Simulation summary

Formula  Symmetry  Theory  Result
intermetallic Sc₃TaAl₈  No. 160  r2SCAN meta-GGA  distance to the convex hull 31 meV per atom; cohesive energy (E_coh) 4.52 eV atom⁻¹; density of states at the Fermi energy 0.37 per eV per atom; Sommerfeld constant without mass enhancement 10.4 mJ/(mol K²); density ρ 4.27 g/cm3; heat of formation with spin-orbit effects included -0.455 eV atom⁻¹
zirconium gold telluride (Zr₆AuTe₂)  No. 189  r2SCAN meta-GGA  distance to the convex hull 0.0 meV per atom; cohesive energy (E_coh) 5.33 eV atom⁻¹; density of states at the Fermi energy 0.49 per eV per atom; Sommerfeld constant without mass enhancement 10.35 mJ/(mol K²); density ρ 8.29 g/cm3; heat of formation with spin-orbit effects included -0.668 eV atom⁻¹
intermetallic Ba₂MgIn₂Bi₄  No. 12  r2SCAN+rVV10  distance to the convex hull 45 meV per atom; cohesive energy (E_coh) 3.03 eV atom⁻¹; density of states at the Fermi energy 0.24 per eV per atom; Sommerfeld constant without mass enhancement 5.13 mJ/(mol K²); density ρ 7.55 g/cm3; heat of formation with spin-orbit effects included -0.603 eV atom⁻¹
intermetallic Ca₂Au₃In₅  No. 36  r2SCAN meta-GGA  distance to the convex hull 0.0 meV per atom; cohesive energy (E_coh) 3.23 eV atom⁻¹; density of states at the Fermi energy 0.40 per eV per atom; Sommerfeld constant without mass enhancement 9.4 mJ/(mol K²); density ρ 8.90 g/cm3; heat of formation with spin-orbit effects included -0.599 eV atom⁻¹
intermetallic YGa₂Al  No. 62  r2SCAN meta-GGA  distance to the convex hull 5 meV per atom; cohesive energy (E_coh) 3.92 eV atom⁻¹; density of states at the Fermi energy 0.18 per eV per atom; Sommerfeld constant without mass enhancement 1.72 mJ/(mol K²); density ρ 5.40 g/cm3
intermetallic Ca₄Pd₂Zn₃  No. 12  r2SCAN meta-GGA  distance to the convex hull 49 meV per atom; cohesive energy (E_coh) 2.79 eV atom⁻¹; density of states at the Fermi energy 0.53 per eV per atom; Sommerfeld constant without mass enhancement 11.16 mJ/(mol K²); density ρ 4.41 g/cm3
Mg2TiIn4  I4/mmm  r2SCAN meta-GGA  distance to the convex hull 22 meV per atom; cohesive energy (E_coh) 2.70 eV atom⁻¹; density of states at the Fermi energy 0.28 per eV per atom; Sommerfeld constant without mass enhancement 4.62 mJ/(mol K²); density ρ 5.80 g/cm3
yttrium aluminum silicide (Y₃AlSi₂)  No. 62  r2SCAN meta-GGA  distance to the convex hull 64 meV per atom; cohesive energy (E_coh) 4.94 eV atom⁻¹; density of states at the Fermi energy 0.44 per eV per atom; Sommerfeld constant without mass enhancement 6.24 mJ/(mol K²); density ρ 4.20 g/cm3
CeCuF5  C2/c  r2SCAN meta-GGA  distance to the convex hull 65 meV per atom; cohesive energy (E_coh) 5.00 eV atom⁻¹; density of states at the Fermi energy 0.86 per eV per atom; Sommerfeld constant without mass enhancement 14.14 mJ/(mol K²); density ρ 4.47 g/cm3
NbSb₂Si₂Ta  No. 99  r2SCAN meta-GGA  distance to the convex hull 33 meV per atom; cohesive energy (E_coh) 5.19 eV atom⁻¹; density of states at the Fermi energy 0.17 per eV per atom; Sommerfeld constant without mass enhancement 2.40 mJ/(mol K²); density ρ 8.70 g/cm3; heat of formation with spin-orbit effects included -0.390 eV atom⁻¹
copper tantalum selenide (CuTa₄Se₈)  No. 194  r2SCAN meta-GGA  distance to the convex hull 10 meV per atom; cohesive energy (E_coh) 5.16 eV atom⁻¹; density of states at the Fermi energy 0.37 per eV per atom; Sommerfeld constant without mass enhancement 11.3 mJ/(mol K²); density ρ 8.71 g/cm3; heat of formation with spin-orbit effects included -0.855 eV atom⁻¹
intermetallic Hf₂Pt₃  No. 139  r2SCAN meta-GGA  distance to the convex hull 15 meV per atom; cohesive energy (E_coh) 7.14 eV atom⁻¹; density of states at the Fermi energy 0.40 per eV per atom; Sommerfeld constant without mass enhancement 4.75 mJ/(mol K²); density ρ 17.76 g/cm3; heat of formation with spin-orbit effects included -1.160 eV atom⁻¹